Calculated properties

Crystal	Method	Remark	Result	experimental value
rock-salt neodymium monotelluride (100) deposited on cubic barium oxide (100)	r²SCAN+rVV10 with HSE06 band edges	this method failed a lab check: a barrier's change between two metals on one substrate; 4f levels left out	electron barrier -0.102 eV; hole barrier 3.33 eV	-
P63/mcm Ti5Si3(10-10) on P63mc MgTe(11-20)	r²SCAN+rVV10 with HSE06 band edges	this method failed a lab check: a barrier's change between two metals on one substrate	electron barrier 1.23 eV; hole barrier 1.89 eV	-
tetragonal CoPt(100) deposited on perovskite gadolinium orthogallate (100)	r²SCAN+rVV10 with HSE06 band edges	this method failed a lab check: a barrier's change between two metals on one substrate; 4f levels left out	electron barrier 2.38 eV; hole barrier 3.44 eV	-
Zr2Si on AlN(0001)	r²SCAN with HSE06 band edges	this method failed its lab check	electron barrier 2.50 eV; hole barrier 3.10 eV	-
lithium(110) on a BaO-terminated barium zirconate (001) substrate	r²SCAN+rVV10 with HSE06 band edges	-	electron barrier 0.700 eV	-
Pd2Si on AlGaAs2(110)	r²SCAN with HSE06 band edges	this method failed a lab check: a barrier's change between two contacts on one III–V crystal; this method failed a lab check: a barrier's change between two nitrides or other such compounds on Si or Ge	electron barrier 1.03 eV; hole barrier 0.71 eV	-
Hf2Au on SiGe(001)	r²SCAN with HSE06 band edges	this method failed its lab check	electron barrier 0.52 eV; hole barrier 0.52 eV	-
silver(111) on a quartz-type silica(0001) substrate	r²SCAN+rVV10 with HSE06 band edges	-	electron barrier 2.24 eV	Ag on SiO2: Schottky barrier for electrons 4.2 eV (metal Fermi level to SiO2 conduction band edge, MOS structure)
gold(111) on a ceria(110) substrate	r²SCAN+rVV10 with HSE06 band edges	-	electron barrier 1.50 eV	-
dinickel germanide on beryllium telluride (110)	r²SCAN with HSE06 band edges	this method failed a lab check: a barrier's change between two contacts on one III–V crystal; this method failed a lab check: a barrier's change between two nitrides or other such compounds on Si or Ge	electron barrier 1.84 eV; hole barrier 0.57 eV	-
cobalt aluminide on diamond(111)	r²SCAN with HSE06 band edges	this method failed its lab check	electron barrier 4.45 eV; hole barrier 0.85 eV	-
aluminum(111) on a Pb-terminated lead titanate (100) substrate	r²SCAN+rVV10 with HSE06 band edges	-	electron barrier 0.70 eV	-
film of Al$_{2}$Zr$_{2}$O$_{7}$ on 1L-WS$_{2}$	r²SCAN with hybrid band edges	a learned potential made the glass; this method failed its lab check	electron barrier 1.801 eV; hole barrier 2.442 eV	-
cubic LaNi$_{2}$(100) deposited on trigonal calcium metaantimonate (10$\bar{1}$2)	r²SCAN+rVV10 with HSE06 band edges	this method failed a lab check: a barrier's change between two metals on one substrate	electron barrier 0.0484 eV; hole barrier 4.76 eV	-
tungsten on silicon(001)	r²SCAN with HSE06 band edges	this method failed a lab check: a barrier's change between two nitrides or other such compounds on Si or Ge	electron barrier 0.444 eV; hole barrier 0.675 eV	W on Si: Schottky barrier for electrons 0.66 eV (n-type, approximate value), Schottky barrier for holes 0.45 eV (p-type Si)
Fm-3m Pd(100) on I41/amd ZrSiO4(110)	r²SCAN+rVV10 with HSE06 band edges	this method failed a lab check: a barrier's change between two metals on one substrate	electron barrier 2.38 eV; hole barrier 4.10 eV	-